Within r²SCAN + spin-orbit coupling, Cu2C3S3 (space group P-1) (remark: The undoped crystal's own electrons and holes change the coefficient by 10 μV/K or more up to 10²¹ per cm³ at 300 K, up to 10²¹ at 600 K and up to 10²¹ at 900 K, and the second set's often at heavier doping and lower temperature too. Those values, of which some even have their sign reversed, hang on the overlap, and on giving electrons and holes the same relaxation time. r2SCAN can close a real gap. HSE06 gives these bands no gap) is found to have a Seebeck coefficient S of the undoped material in its most conductive direction at 300 K of -31 uV/K, a Seebeck coefficient S of the undoped material in its most conductive direction at 600 K of -49 uV/K, a Seebeck coefficient S of the undoped material in its most conductive direction at 900 K of -52 uV/K, a Seebeck coefficient S of the undoped material at 300 K along the axis of second-highest conductivity of -23 uV/K, a Seebeck coefficient S of the undoped material at 600 K along the axis of second-highest conductivity of -39 uV/K and a Seebeck coefficient S of the undoped material at 900 K along the axis of second-highest conductivity of -45 uV/K.
LiIrSn4 (space group I4/mcm) was studied in r²SCAN + spin-orbit coupling (remark: The undoped crystal's own electrons and holes change the coefficient by 10 μV/K or more up to 10²¹ per cm³ at 300 K, up to 10²¹ at 600 K and up to 10²¹ at 900 K, and the second set's often at heavier doping and lower temperature too. Those values, of which some even have their sign reversed, hang on the overlap, and on giving electrons and holes the same relaxation time. HSE06 gives these bands no gap), where its intrinsic Seebeck coefficient at 300 K equals -21 uV/K, its intrinsic Seebeck coefficient at 600 K equals -19 uV/K and its intrinsic Seebeck coefficient at 900 K equals -14 uV/K.
SrZnHf2N4 (space group Cmcm) was studied in r²SCAN + spin-orbit coupling (remark: The undoped crystal's own electrons and holes change the coefficient by 10 μV/K or more up to 10¹⁸ per cm³ at 900 K, and the second set's often at heavier doping and lower temperature too. Those values hang on the gap, and on giving electrons and holes the same relaxation time. r2SCAN usually makes a gap too narrow. HSE06 gives these bands a gap of 1.57 eV), where its undoped a-axis Seebeck coefficient at 600 K equals -526 uV/K, its undoped a-axis Seebeck coefficient at 900 K equals -411 uV/K, its undoped b-axis Seebeck coefficient at 600 K equals -581 uV/K, its undoped b-axis Seebeck coefficient at 900 K equals -446 uV/K and its intrinsic Seebeck coefficient along the c axis at 600 K equals 198 uV/K.
AlGeP (space group P3m1) was studied in HSE06 + spin-orbit coupling, where its undoped a-axis Seebeck coefficient at 600 K equals 196 uV/K, its undoped a-axis Seebeck coefficient at 900 K equals 70 uV/K, its intrinsic Seebeck coefficient along the c axis at 600 K equals -1166 uV/K and its intrinsic Seebeck coefficient along the c axis at 900 K equals -866 uV/K.
Within r²SCAN + spin-orbit coupling, Hg2CdTe3 (space group Cc) (remark: The undoped crystal's own electrons and holes change the coefficient by 10 μV/K or more up to 10¹⁹ per cm³ at 300 K, up to 10¹⁹ at 600 K and up to 10²⁰ at 900 K, and the second set's often at heavier doping and lower temperature too. Those values, of which some even have their sign reversed, hang on the gap, and on giving electrons and holes the same relaxation time. r2SCAN can close a real gap. HSE06 gives these bands a gap of 0.18 eV) is found to have an intrinsic Seebeck coefficient at 300 K of -67 uV/K, an intrinsic Seebeck coefficient at 600 K of -63 uV/K and an intrinsic Seebeck coefficient at 900 K of -57 uV/K.
BiScO4 (space group P2/c) was studied in r²SCAN + spin-orbit coupling, where its intrinsic Seebeck coefficient at 900 K equals -746 uV/K.
Ba2InSbSe5 (space group Cmc21) was studied in HSE06 + spin-orbit coupling, where its intrinsic Seebeck coefficient at 900 K equals -224 uV/K.
Within HSE06 + spin-orbit coupling, SrCaZnAsP (space group Cmc2_1) is found to have an intrinsic Seebeck coefficient at 900 K of -219 uV/K.
Within HSE06 + spin-orbit coupling, TlAgSe (space group Pnma) is found to have an intrinsic Seebeck coefficient at 600 K of -321 uV/K and an intrinsic Seebeck coefficient at 900 K of -223 uV/K.
Within r²SCAN + spin-orbit coupling, CuNb3O8 (space group P21/c) (remark: The undoped crystal's own electrons and holes change the coefficient by 10 μV/K or more up to 10¹⁹ per cm³ at 600 K and up to 10²⁰ at 900 K, and the second set's often at heavier doping and lower temperature too. Those values, of which some even have their sign reversed, hang on the gap, and on giving electrons and holes the same relaxation time. r2SCAN usually makes a gap too narrow. HSE06 gives these bands a gap of 1.76 eV; The holes are so heavy that they may hop rather than move in bands, which the calculation assumes) is found to have an intrinsic Seebeck coefficient at 600 K of -209 uV/K and an intrinsic Seebeck coefficient at 900 K of -189 uV/K.
BPSe4 (space group I-4) was studied in r²SCAN + spin-orbit coupling, where its undoped a-axis Seebeck coefficient at 900 K equals 134 uV/K and its intrinsic Seebeck coefficient along the c axis at 900 K equals 16 uV/K.
Within r²SCAN + spin-orbit coupling, AgScS2 (space group P-3m1) (remark: The undoped crystal's own electrons and holes change the coefficient by 10 μV/K or more up to 10¹⁸ per cm³ at 900 K, and the second set's often at heavier doping and lower temperature too. Those values hang on the gap, and on giving electrons and holes the same relaxation time. r2SCAN usually makes a gap too narrow. HSE06 gives these bands a gap of 1.91 eV) is found to have an intrinsic Seebeck coefficient at 900 K of 146 uV/K.
Ag2MgGeTe4 (space group I-42m) was studied in HSE06 + spin-orbit coupling, where its intrinsic Seebeck coefficient at 300 K equals -572 uV/K, its intrinsic Seebeck coefficient at 600 K equals -238 uV/K and its intrinsic Seebeck coefficient at 900 K equals -100 uV/K.
Within HSE06 + spin-orbit coupling, SrCu2SiSe4 (space group I222) is found to have an undoped a-axis Seebeck coefficient at 600 K of -279 uV/K, an undoped a-axis Seebeck coefficient at 900 K of -192 uV/K, an undoped b-axis Seebeck coefficient at 600 K of 346 uV/K, an undoped b-axis Seebeck coefficient at 900 K of 245 uV/K, an intrinsic Seebeck coefficient along the c axis at 600 K of -267 uV/K and an intrinsic Seebeck coefficient along the c axis at 900 K of -196 uV/K.
Within HSE06 + spin-orbit coupling, Ag2CuAsS4 (space group I-4) is found to have an intrinsic Seebeck coefficient at 900 K of -373 uV/K.
osmium disilicide (space group C2/m) was studied in r²SCAN + spin-orbit coupling (remark: The undoped crystal's own electrons and holes change the coefficient by 10 μV/K or more up to 10²⁰ per cm³ at 300 K, up to 10²⁰ at 600 K and up to 10²¹ at 900 K, and the second set's often at heavier doping and lower temperature too. Those values hang on the overlap, and on giving electrons and holes the same relaxation time. HSE06 gives these bands a gap of 0.24 eV), where its Seebeck coefficient S of the undoped material at 300 K along the principal axis of lowest conductivity equals -30 uV/K, its Seebeck coefficient S of the undoped material at 600 K along the principal axis of lowest conductivity equals -53 uV/K and its Seebeck coefficient S of the undoped material at 900 K along the principal axis of lowest conductivity equals -61 uV/K.